First-principles data

Ca4 Ga5 La1 (P4/mmm); DFT (r2SCAN); interband part of Im ε(ω) at a photon energy of 0.5 eV 47; interband part of Im ε(ω) at a photon energy of 0.75 eV 23; interband part of Im ε(ω) at a photon energy of 1 eV 22; interband part of Im ε(ω) at a photon energy of 1.25 eV 23; interband part of Im ε(ω) at a photon energy of 1.5 eV 24; interband part of Im ε(ω) at a photon energy of 2 eV 16
Ni1 Pt1 Rh1 Ru1 (I-4m2); r²SCAN with spin–orbit coupling; orbital magnetic moment of ruthenium with spins along the b axis 0.003 μB
petedunnite (CaZnSi2O6) (C2/c), N on O's site, site 8f at 0.15 0.02 0.01; hybrid DFT (HSE06); transition level ε(1+/0) measured from the VBM 0.66 eV; donor ionization energy (1+/0) 5.52 eV; acceptor ionization energy (0/1-) 1.78 eV; transition level ε(0/1-) measured down from the CBM 4.39 eV
Au3 Mg5 (Cmmm); DFT (r2SCAN); electronic DOS in a window of about ±0.2 eV centered on the Fermi energy 0.265 states/eV per atom
Al6 Pt1 Rh5 (Cmmm); DFT (r2SCAN); cell volume per atom 13.4 Å³/atom
Fr2NaYCl6 (Fm-3m); r²SCAN+rVV10; cell volume per atom 30.6 Å³/atom
ZrTeSe4 (P2/m); r²SCAN+rVV10; mean Zr on-site force constant 128 N/m; mean Te on-site force constant 119 N/m; mean Se on-site force constant 93 N/m
B6 Cr1 Mn2 (Immm); DFT (r2SCAN); interband part of Im ε(ω) at a photon energy of 0.5 eV 26; interband part of Im ε(ω) at a photon energy of 0.75 eV 14; interband part of Im ε(ω) at a photon energy of 1 eV 12; interband part of Im ε(ω) at a photon energy of 1.25 eV 16; interband part of Im ε(ω) at a photon energy of 1.5 eV 18; interband part of Im ε(ω) at a photon energy of 2 eV 21
Ba1 P1 Sc1(100) slab (P4/nmm), thickness t = 10.5 Å; DFT-PBEsol; surface formation energy 0.84 J/m^2
carbon diselenide (CSe2) (Pbcn); HSE06+BSE; electron–hole binding energy of the lowest direct excitonic state 1.998 eV
Al5 La9 S21(02-21) slab (R3); DFT (r2SCAN); surface formation energy 0.76 J/m^2
Cd1 Cl8 I2 (C2/c); r²SCAN+rVV10; Cd 4d electron count per atom (filled states) 10; Cd 4d-band center vs. VBM (occupied states) -7.15 eV; I 5p electron count per atom (filled states) 4.0; Cl 3p electron count per atom (filled states) 5.4; Cl 3p-band center vs. VBM (occupied states) -1.98 eV